Calculated properties

1. C16H19BrO3S (P-1): r²SCAN+rVV10 electron mass (at 26° from [110]) 1.5 m_e, electron mass (at 12° from [1−10]) 3.9 m_e
2. ZnMgBaS3 (Cmcm): DFT (r2SCAN) electron mass (along a) 0.25 m_e, electron mass (along b) 0.70 m_e, electron mass (along c) 1.1 m_e